Computed values

## Mg2Pd8Pt3 [#2]
r²SCAN results
second-order elastic constant C11: 286 GPa
second-order elastic constant C12: 134 GPa
second-order elastic constant C13: 116 GPa
second-order elastic constant C22: 250 GPa
second-order elastic constant C23: 138 GPa
second-order elastic constant C33: 269 GPa

## TaNiPt [#40]
r²SCAN results
real part of the dielectric function at 633 nm: 21
Im(ε) at 633 nm: 20

## SrMg2Se3 [#71], with the lattice vectors of CaMg2Se3
PBEsol results
softest optical mode frequency at q = 0 (negative if unstable): 64.56 cm^-1
mean high-frequency relative permittivity: 6.518
directionally averaged long-wavelength refractive index: 2.553

## RbClF2 [R-3m], on the lattice of CsClF2
r²SCAN results
calculated electronic band gap: 3.98 eV

## Ag5CuO8 [#2]
r2SCAN+U results
magnetization M: 0.00 μB/atom

## Na6Ba3Zr26N39 [#143]
r²SCAN results
volume per atom: 14.5 Å³/atom

## SrNiGa [#129]
r²SCAN results
volume per atom: 23.1 Å³/atom

## HfSnO4 [#141]
r²SCAN results
softest optical mode frequency at q = 0 (negative if unstable): 68.18 cm^-1

## Rh2CrGe [#139]
r²SCAN results
Rh-4d N(E_F) per eV per Rh atom: 0.35
Cr-3d N(E_F) per eV per Cr atom: 0.61
Ge-4s N(E_F) per eV per Ge atom: 0.004
Ge-4p N(E_F) per eV per Ge atom: 0.11

## Cs2PbGeO4 [#59]
r²SCAN results
number of electrons in occupied 5p states per Cs atom: 5.9
band center ε_5p − E_VBM of occupied Cs states: -7.19 eV
number of electrons in occupied 6s states per Pb atom: 1.7
band center ε_6s − E_VBM of occupied Pb states: -5.86 eV
number of electrons in occupied 6p states per Pb atom: 1.1
band center ε_6p − E_VBM of occupied Pb states: -3.03 eV

## Fe67Y18B15 amorphous alloy
r²SCAN results
remark: a learned potential made the glass
harmonic heat capacity at 500 K: 0.436 J g⁻¹ K⁻¹
harmonic heat capacity at 600 K: 0.442 J g⁻¹ K⁻¹

## MgZn2S3 [#44], Li at the Zn position (LiZn)
r2SCAN with HSE06 band edges results
unpaired electron count at charge +1: 0.00
unpaired electron count at charge 0: 1
unpaired electron count at charge -1: 0.00

## Sc6SbSe5 [#12]
r²SCAN results
elongation of the equilibrium crystal shape: 1
degree of flatness of the equilibrium particle shape: 1.128
fractional area of the dominant set of symmetry-equivalent faces on the Wulff polyhedron: 64 %
weighted surface energy γ̄ (Wulff shape): 0.49 J/m^2
E_form (5 nm NP): -1.584 eV/atom
sphericity of the Wulff shape: 0.80

## KBiSn2O6 [R3], on the lattice of KBiTi2O6
HSE06+BSE results
optical reflectance for 589 nm light: 14.81 %
index of refraction n for 589 nm light: 2.252

## Hf3WCo2Ge3 [#38]
HISS results
calculated electronic band gap: 0.00 eV

## Zn2GeSiN4 [#82], positive charge carriers (holes)
HSE06 with spin–orbit coupling results
absolute Seebeck coefficient S(T = 900 K) at doping level N = 1e+18 cm⁻³: 864 μV K⁻¹
absolute Seebeck coefficient S(T = 900 K) at doping level N = 1e+19 cm⁻³: 666 μV K⁻¹
absolute Seebeck coefficient S(T = 900 K) at doping level N = 1e+20 cm⁻³: 468 μV K⁻¹
absolute Seebeck coefficient S(T = 900 K) at doping level N = 1e+21 cm⁻³: 270 μV K⁻¹